DFT results

tetragonal Ti<sub>2</sub>Ag<sub>3</sub> (space group No. 139), no spin by DFT (r2SCAN) → energy of formation 0.0 eV per atom
hexagonal Cs<sub>2</sub>Ni<sub>3</sub>S<sub>4</sub> (space group No. 194) by DFT (r2SCAN) → energy of formation -0.9 eV per atom
rhombohedral TiWMoC<sub>2</sub> (space group No. 160) by optB88-vdW (remark: doubtful: it includes the strain energy of another functional's geometry) → energy of formation -0.3 eV per atom
cubic Sr<sub>3</sub>CaS<sub>4</sub> (space group No. 221) by PET-MAD-S 1.6 (machine-learned potential) → energy of formation -2.5 eV per atom